Calculated properties

Compound & Symmetry & System & Functional & Result \\
\hline
PrLaK2O4 & P2/m, monoclinic & - & DFT (r2SCAN) & me* at 3° from c 0.72 mₑ; effective mass of conduction electrons along a direction inclined 3° to the reciprocal lattice vector a* 0.86 mₑ; electron m* (∥ b) 0.87 mₑ \\
Cr4FeMgO8 & Imm2, orthorhombic & V_{O} (q = 0) defect (site 2 of 4), supercell of 28 atoms & hybrid DFT (HSE06) & D(E) averaged from about 0.4 eV below to about 0.4 eV above EF 0.000 states/eV per atom; net spin magnetic moment per cell 8 μB; largest single-site spin moment (m_max) 3.457 μB \\